First-principles data

monoclinic TiZr₂C₂(010) surface (C2/m, monoclinic), 7.0 Å thin film | GGA-PBEsol | density of states within about 0.2 eV of the Fermi level: 0.535 states/eV per atom
Y5ZrSb6 (C2/m), (010) surface, 12.8 Å film | HSE06 | work function: 3.53 eV
monoclinic Sn₃Tl₂Cl₈ (C2/m, monoclinic) | r2SCAN+rVV10 | volume: 31.4 Å³/atom
trigonal LiNaSbCl₆ (P3̄1c, trigonal) | r2SCAN+rVV10 | electron effective mass: 2.10 m_e
Ba5In2P6 (Pbam) | r2SCAN+rVV10 | field gradient Vzz (In): 15.0 ×10²¹ V/m² | field gradient's asymmetry (In): 0.01 | quadrupole coupling size (In): 280 MHz | highest NQR line (In): 46.7 MHz
monoclinic Al₄CoNb₂ (Cm, monoclinic), ferromagnetically ordered | HSEsol | magnetic moment: 0.26 μB/atom
tetragonal RhNiYGe₂ (I4̄m2, tetragonal) | r²SCAN | mean Bader charge (Y): 1.75 e | mean Bader charge (Ni): -0.20 e | mean Bader charge (Rh): -0.80 e | mean Bader charge (Ge): -0.38 e
monoclinic Zr₈O₃N(111̄) surface (C2/m, monoclinic), top layer 2 Zr, then ON | r²SCAN | work function: 3.61 eV
rhombohedral GeSbTe₃ (R3m, rhombohedral) | r2SCAN+D4 | bulk modulus: 30 GPa
monoclinic NbGaO₄ (C2/m, monoclinic), V_Ga defect, at the chemical potential limit most favorable to the defect | r2SCAN with HSE06 band edges | formation energy with Fermi level at valence band top (charge +2): 2.60 eV | formation energy with Fermi level at valence band top (charge +1): 3.81 eV | formation energy with Fermi level at valence band top (charge 0): 5.69 eV | formation energy with Fermi level at valence band top (charge -3): 11.46 eV
Ba4CuInBi4 (I222) | r²SCAN | density: 6.66 g/cm³ | energy above competing phases: 46 meV/atom | cohesive energy: 3.23 eV/atom
tetragonal NpGaInCl₆ (P4₂nm, tetragonal) | r2SCAN+U | magnetic moment: 0.00 μB/atom
hexagonal PtSrSb (P6̄m2, hexagonal) | r2SCAN+rVV10 | states at Fermi level with spin-orbit coupling: 0.43 per eV per atom
tetragonal Sn₄Rh₄CoFeTi₄ (P4̄2m, tetragonal) | r²SCAN | shear modulus: 59 GPa | Young's modulus: 158 GPa
hexagonal Bi₅Ti₃In (P6/mmm, hexagonal) | r²SCAN | volume: 28.7 Å³/atom
Cu7Ag3 (P4/mmm) | r²SCAN | absorption of a small sphere in water (400 to 700 nm): 30 μm²/μm³ | absorption of a small sphere in water (700 to 1350 nm): 1.1 μm²/μm³
Fr3IrF6 (C2/m) | r²SCAN | mean Bader charge (Fr): 0.94 e | mean Bader charge (Ir): 1.70 e | mean Bader charge (F): -0.75 e
Sc3CoGe2 (Pnma) | r²SCAN | volume: 18.3 Å³/atom
tetragonal In₃MgSr₈Ba₄ (I4mm, tetragonal) | HISS+SOC | density of states within about 0.4 eV of the Fermi level: 0.775 states/eV per atom
Ba2SeS (R-3m), N on Se's site, in the growth that favours it most | r2SCAN+rVV10 with HSE06 band edges | formation energy with Fermi level at valence band top (charge +1): 0.75 eV | formation energy with Fermi level at valence band top (charge 0): 1.61 eV | formation energy with Fermi level at valence band top (charge -1): 3.41 eV
Ti2VMoN2 (Imm2), -3% uniaxial strain along [001], other dimensions held | GGA-PBEsol | lowest optical phonon at the zone centre (negative if imaginary): 175.9 cm⁻¹
rhombohedral Zn₃Y₂Ca₂ (R3̄m, rhombohedral) | r²SCAN | unscreened plasma energy of free electrons: 2.22 eV | least unscreened plasma energy over polarisations: 1.98 eV | lowest plasmon: 11.78 eV | plasmonic quality −ε1/ε2 at 633 nm: 0.25 | sunlight absorbed by an opaque piece: 44 % | daylight through a 10 nm film: 41 %
cubic FeCu₆O₈ (Fm3̄m, cubic) | r²SCAN | shear modulus: 37 GPa | Young's modulus: 102 GPa
orthorhombic TaCa₃N₃ (Cmcm, orthorhombic) | HISS | computed smallest direct gap: 1.290 eV